Simulation summary

| Formula | Symmetry | Functional | Result |
|---|---|---|---|
| delafossite AgAlO2 | No. 166 | MACE-MPA-0 (machine-learned potential) | volume of the conventional unit cell (hexagonal axes) 138.2 Å³; number of atoms in the cell 12; volume per atom 11.52 Å³ |
| NbPd5Ag2 | No. 139 | r2SCAN meta-GGA | volume of the conventional unit cell 251.0 Å³; number of formula units Z 2 |
| VSi | No. 198 | HSE06 hybrid DFT | volume of the conventional unit cell (Z = 4) 103.0 Å³; volume per atom 12.88 Å³ |
| NaAgCl4 | No. 140 | HSEsol | volume of the conventional unit cell 574.8 Å³; number of atoms in the cell 24 |
| SnSeS | No. 115 | r²SCAN+D3(BJ) | volume of the conventional unit cell 165.6 Å³; number of atoms in the cell 6 |
| Zn2CrAl3O8 | No. 166 | PET-OMat-S (machine-learned potential) | volume of the conventional unit cell (hexagonal axes) 421.6 Å³; number of formula units Z 3 |
| Hf3N4 | No. 220 | DFT (PBEsol) | volume of the conventional unit cell 427.7 Å³; number of formula units Z 4; volume per atom 15.27 Å³ |
| ScNiZn4 | No. 187 | DFT-LDA | volume of the conventional unit cell 83.67 Å³; number of atoms in the cell 6 |